Calculated properties

[r2SCAN meta-GGA] Pb3O(OH)2I2 in C2/m: formation energy per atom = -1.1 eV per atom
[r²SCAN+SOC] monoclinic BSiGeP in #9 (remark: doubtful: it includes the strain energy of another functional's geometry): formation energy per atom = -0.1 eV per atom